Computed values

crystal; space group; theory; SO split-off energy [eV]; valence-band spin splitting Δv [meV]; coefficient α of the SOC-induced valence-band spin splitting [eV Å]; spin splitting ΔCB [meV]; linear spin-splitting coefficient of the conduction band [eV Å]
Fr2 K1 Nb1 Te4; I4̄2m; r2SCAN with spin–orbit coupling; 0.39; 1; 0.06; 1; 0.05